{"formula": "Ta₃Mn₅Sn₂", "sg": "#166", "xc": "r2SCAN meta-GGA", "unit cell volume (hexagonal axes, 30 atoms) [Å³]": 477.9}
{"formula": "Mg₃ZnO₄", "sg": "#123", "xc": "PET-OMat-S (machine-learned potential)", "unit cell volume [Å³]": 78.34, "number of atoms in the cell": 8}
{"formula": "RuRh₃", "sg": "#47", "xc": "DFT-LDA", "unit cell volume [Å³]": 52.88, "number of formula units Z": 1, "volume per atom [Å³]": 13.22}
{"formula": "Sn₃Si₃C₈", "sg": "#160", "xc": "DFT (PBEsol)", "unit cell volume (hexagonal axes) [Å³]": 509.1, "number of formula units Z": 3, "volume per atom [Å³]": 12.12}
{"formula": "beta-GaN", "xc": "DFT (PBEsol)", "unit cell volume [Å³]": 90.92, "number of atoms in the cell": 8}
{"formula": "Li₂SiTe₃", "sg": "#44", "xc": "DFT (PBEsol)", "unit cell volume (12 atoms) [Å³]": 344.5}
{"formula": "BaCa₂Zn₃Si₃", "sg": "#187", "xc": "r2SCAN meta-GGA", "unit cell volume [Å³]": 207.5, "number of formula units Z": 1}
{"formula": "GeC₃Si₆", "sg": "#8", "xc": "SevenNet-0 (machine-learned potential)", "unit cell volume (20 atoms) [Å³]": 283.3}
{"formula": "SnC", "sg": "#119", "xc": "r2SCAN meta-GGA", "unit cell volume (Z = 10) [Å³]": 335.6, "volume per atom [Å³]": 16.78}
{"formula": "tetragonal BaTiO₃", "sg": "#99", "xc": "DFT (PBEsol)", "unit cell volume (5 atoms) [Å³]": 63.78}
{"formula": "Ta7In2C6", "sg": "P-3m1", "xc": "r2SCAN meta-GGA", "unit cell volume (15 atoms) [Å³]": 196.8, "volume per atom [Å³]": 13.12}
{"formula": "B4N3P", "sg": "P-6m2", "xc": "PBE+D3(BJ)", "unit cell volume (8 atoms) [Å³]": 85.61, "volume per atom [Å³]": 10.70}
{"formula": "alpha-Hg₃S₂Cl₂", "sg": "#199", "xc": "r²SCAN+rVV10", "unit cell volume [Å³]": 714.8, "number of atoms in the cell": 28, "volume per atom [Å³]": 25.53}
{"formula": "TiMo", "sg": "Pm-3m", "xc": "optB88-vdW", "unit cell volume [Å³]": 31.42, "number of formula units Z": 1}
{"formula": "HP-Bi₂O₃", "xc": "r2SCAN meta-GGA", "unit cell volume [Å³]": 321.0, "number of atoms in the cell": 20}
{"formula": "Sn2GeSi", "sg": "C2", "xc": "PET-MAD-S 1.6 (machine-learned potential)", "unit cell volume [Å³]": 443.9, "number of atoms in the cell": 16}